AuCaSi [Pnma] was studied in r2SCAN meta-GGA, where its N(E_F) equals 0.39 per eV per atom.
RuNb2Ta2 [I4/mmm] was studied in r2SCAN meta-GGA, where its N(E_F) equals 0.56 per eV per atom.